First-principles data

Compound  Symmetry  System  Method  Remark  Result
(As4S4)(S8)4  C222  P on S's site  r²SCAN+rVV10, against HSE06's band edges  -  acceptor level position above E_v 1.42 eV; deepest defect level measured from the nearest band edge 1.21 eV; acceptor PL peak energy 1.25 eV; classical energy barrier to non-radiative capture at the defect 2.37 eV
AlGa₃N₄  Pm, #6  substitutional Ca on the Al site  r²SCAN, against HSE06's band edges  -  acceptor level position above E_v 0.90 eV; deepest defect level measured from the nearest band edge 0.90 eV
Ca4Bi6O13  Amm2  interstitial Li  r²SCAN, against HSE06's band edges  with a trapped carrier that spread in a larger cell  acceptor level position above E_v 2.82 eV
LaMo₂O₉Sb  C2/c, #15  substitutional K on the La site  r²SCAN, against HSE06's band edges  -  acceptor level position above E_v 1.44 eV; deepest defect level measured from the nearest band edge 1.48 eV